V4O7F5 (P1) by r2SCAN+U -> E(VB) − E(VB−1) in the spin channel of the valence-band maximum 1.20 eV